Mn$_4$O(PO$_4$)$_2$ (P2$_1$/c); r2SCAN+U; energy above the ground-state hull 0.0 meV/atom; calculated density 3.97 g cm⁻³
Rb$_2$(SH)I (P2$_1$/m); r2SCAN+rVV10; S quadrupolar coupling magnitude 32.8 MHz; highest NQR transition frequency for S 16.4 MHz; V$_{zz}$(I) -1.59 ×10²¹ V/m²; asymmetry parameter η of the I EFG tensor 0.20; I quadrupolar coupling magnitude 26.5 MHz; highest NQR transition frequency for I 7.87 MHz
MoMnAl$_2$ (P4mm); r²SCAN; reflectance at a wavelength of 450 nm 58 %; reflectance at a wavelength of 550 nm 57 %; reflectance at a wavelength of 633 nm 56 %; reflectance at a wavelength of 650 nm 56 %
KAlSeTe (I2$_1$2$_1$2$_1$), +3.6% [010] uniaxial strain, lateral dimensions fixed; PBEsol+D3(BJ) (remark: doubtful: it relaxed to a cell whose proportions differ from the given one's by over 8%); calculated smallest direct gap 2.180 eV
Ba$_2$Co$_2$ClF$_7$ (P2$_1$/m); r2SCAN+U; net spin moment 0.00 μB/atom
VMoRu (P4/nmm); r²SCAN; spectral extent of optical hyperbolicity 0.00 eV; mean ε2 over 800–2500 nm (interband only, no Drude term) 63
AlPO4 (Cmmm); SevenNet-l3i5 (machine-learned potential); E$_f$ -2.29 eV/atom [lab value: AlPO4 (α, berlinite): formation enthalpy -1733.8 kJ/mol (298.15 K)]
Cu$_2$HgSnSe$_3$S (Cm), fluorine replacing selenium, Wyckoff 2a (0.61, 0, 0.2), at the chemical potential limit that most favors the defect; r2SCAN with HSE06 band edges (remark: further charges may be stable); defect formation energy ΔH$_D$,q (q = +1, E$_F$ = E$_V$) 0.69 eV; defect formation energy ΔH$_D$,q (q = -1, E$_F$ = E$_V$) 2.18 eV
ScGe$_2$BiTe$_5$ (R3m), aluminum replacing germanium (site 1 of 2), doped with 12.5% aluminum; rev-vdW-DF2; density of states within about 0.4 eV of the Fermi energy 0.323 states/eV per atom
Ag2CdSiSe4 (I-42m); r2SCAN+rVV10; net spin moment 0.00 μB/atom
Cd$_2$ZnO$_3$ (Imm2), sodium replacing cadmium; r2SCAN, against HSE06's band edges; ionization energy of the deepest defect level, measured from the nearer band edge 0.27 eV; acceptor level above the VBM 0.27 eV
NiSb3 (Im-3); r²SCAN; V$_{zz}$(Ni) -1.55 ×10²¹ V/m²; asymmetry parameter η of the Ni EFG tensor 0.00; Ni quadrupolar coupling magnitude 6.07 MHz; highest NQR transition frequency for Ni 3.03 MHz; V$_{zz}$(Sb) -10.0 ×10²¹ V/m²; asymmetry parameter η of the Sb EFG tensor 0.85
CsYIn$_2$Br$_6$ (R3), neutral indium self-interstitial, cell size N$_{atoms}$ = 30; r²SCAN; total spin moment per cell 1 Bohr magnetons; maximum atom-resolved spin moment 0.244 Bohr magnetons
non-crystalline Nb$_{28.57}$O$_{71.43}$, oxygen self-interstitial, site average; HSE06 (remark: this method missed its lab check; a learned potential made the glass; only 1 of 6 sites gave a value); vertical trap level above the valence band edge for q = -1 → 0 0.05 eV; vertical CTL (-1 → 0) depth from the CBM 4.19 eV
hexagonal TaB$_2$(10$\bar{1}$1) on a monoclinic Ba$_2$ZnO$_3$(001) substrate; r2SCAN+rVV10 (remark: this method failed a lab check: work of separation); W$_{sep}$ 1.17 J m-2
NbAl2 (Cmmm); HSE06; calculated E$_{gap}$ 0.00 eV
Ba$_3$Sb$_2$O$_8$ (R$\bar{3}$m), +1.2% (0001) biaxial strain; r²SCAN; calculated smallest direct gap 3.580 eV
MoRuGe (P-6m2); LDA; atomic volume 14.0 Å3/atom
La$_3$IrSi$_2$ (Pnma); r²SCAN; 11 component of the elastic stiffness tensor in Voigt notation 102 GPa; 12 component of the elastic stiffness tensor in Voigt notation 43.0 GPa; 13 component of the elastic stiffness tensor in Voigt notation 45.3 GPa; 22 component of the elastic stiffness tensor in Voigt notation 114 GPa; 23 component of the elastic stiffness tensor in Voigt notation 53.8 GPa; 33 component of the elastic stiffness tensor in Voigt notation 67.8 GPa
Ru$_5$Pt$_4$ (I4/mmm); r²SCAN; optical absorption per unit volume of a small spherical particle in water between 400 and 700 nm 6.8 μm²/μm³; optical absorption per unit volume of a small spherical particle in water between 700 and 1350 nm 1.6 μm²/μm³
Mg$_2$Cd$_2$Te$_3$Se (C2), vacant magnesium site; DD-RSH-CAM (remark: further charges may be stable); transition level ε(-1/-2) measured from the VBM 1.25 eV; transition level ε(-1/-2) measured down from the CBM 1.63 eV
nitrogen dioxide (NO$_2$) (P$\bar{1}$); HSE06; calculated E$_{gap}$ 2.77 eV
Li$_4$Cu$_3$O$_6$ (Cm); r²SCAN; net spin moment 0.08 μB/atom
Ce2AgBr8 (C2/m); r2SCAN+rVV10; calculated bandgap in the monolayer limit 0.00 eV; calculated energy gap in the semiconducting spin channel of a single layer 1.72 eV
CaHf$_{15}$O$_{31}$ (P1); r²SCAN; energy above the ground-state hull 62 meV/atom; E$_{coh}$ 7.67 eV/atom; calculated density 9.88 g cm⁻³; energy of formation including the spin-orbit interaction -3.719 eV/atom; cohesive energy including spin-orbit coupling 7.56 eV/atom
V3Rh7 (C2/m); r²SCAN; unscreened free-electron (Drude) plasma energy 4.11 eV; lowest principal unscreened plasma frequency 3.51 eV; lowest bulk plasmon energy 9.67 eV; plasmonic quality factor −ε$_1$/ε$_2$ at 633 nm 0.15; absorptance averaged over the solar spectrum in the opaque limit 28 %; visible light transmittance of a 10 nm film 6 %
ZrTi$_2$Nb (P4/mmm); r²SCAN; unscreened free-electron (Drude) plasma energy 3.68 eV; lowest principal unscreened plasma frequency 3.26 eV; lowest bulk plasmon energy 9.53 eV; plasmonic quality factor −ε$_1$/ε$_2$ at 633 nm 0.14; absorptance averaged over the solar spectrum in the opaque limit 40 %; visible light transmittance of a 10 nm film 26 %
SrN$_6$ (Fddd); PBEsol; softest optical mode frequency at q = 0 (negative if unstable) 57.59 cm⁻¹
orthorhombic yttrium orthoaluminate; r²SCAN; energy above the ground-state hull 0.0 meV/atom; E$_{coh}$ 6.88 eV/atom; calculated density 5.35 g cm⁻³ [lab value: density 5.35 g/cm³ (orthorhombic perovskite)]
C$_{20}$H$_{16}$Br$_2$ (P$\bar{1}$); HSE06+D3; calculated smallest direct gap 4.339 eV
Cu$_3$Si$_2$ (C2/m), constrained to the Cu$_3$Ga$_2$ lattice; HISS+SOC; density of states within about 0.2 eV of the Fermi energy 0.234 states/eV per atom
CoNi$_4$Ag$_3$ (P4mm), -1.5% (100) biaxial strain; PBEsol; atomic volume 12.6 Å3/atom